r²SCAN+U run on F14Na5V3 (space group Cccm) finished: magnetic moment = 0.00 μB/formula unit
HSEsol run on Bi7Cl40K16Lu (space group Cm) finished: magnetic moment = 0.00 μB/formula unit
r2SCAN run on N4SiSnZn2 (space group Pmn21) finished: magnetic moment = 0.00 μB/formula unit
HSE06+D3 run on CaTiGeO5 (space group C2/c) finished: magnetic moment = 0.00 μB/formula unit
r2SCAN run on La3ScAl8 (space group R3m) finished: magnetic moment = 0.00 μB/formula unit
r2SCAN run on B4Hf3Ru (space group Pmmm) finished: magnetic moment = 0.00 μB/formula unit
r2SCAN run on Ca2MgN3Ni3 (space group Amm2) (remark: the magnetic order is undecided) finished: magnetic moment = 0.88 μB/formula unit
HSE06 run on AlMn4Nb (space group F-43m) (remark: other calculations of this phase find no net moment) finished: magnetic moment = 14.00 μB/formula unit
r2SCAN run on BiSc3Te2 (space group R-3m) finished: magnetic moment = 0.00 μB/formula unit
r²SCAN+rVV10 run on NbO4Ti (space group I-4m2) finished: magnetic moment = 0.65 μB/formula unit
r2SCAN run on cubic scandium mononitride finished: magnetic moment = 0.00 μB/formula unit
HSE06 run on As2CoCr (space group Pmn21) finished: magnetic moment = 3.53 μB/formula unit